Simulation summary

compound  space group  system  functional  mean separation ⟨d⟩ between sulfur and its 6 closest neighbors [Å]  mean separation ⟨d⟩ between selenium and its 6 closest neighbors [Å]
monoclinic Ba2SrMgSe2S2  Pm, monoclinic  3/3 superlattice  HSE  3.044  3.120